Calculated properties

With DFT (PBEsol), we obtain for triclinic BiSb3Nb4O16 (P1) (remark: doubtful: the cell isn't fully relaxed) a unit cell volume (24 atoms) of 324.7 Å³.
Calculations on monoclinic HgCN2 (P2_1/c) with r2SCAN+rVV10 yield a unit cell volume (16 atoms) of 241.0 Å³ and a volume per atom of 15.06 Å³.
With r2SCAN meta-GGA, we obtain for ScMo6S8 (R-3) a unit cell volume (hexagonal axes) of 798.8 Å³, a number of formula units Z of 3 and a volume per atom of 17.75 Å³.
With DFT (PBE), we obtain for B1 ZrC a unit cell volume (Z = 4) of 104.5 Å³ and a volume per atom of 13.07 Å³.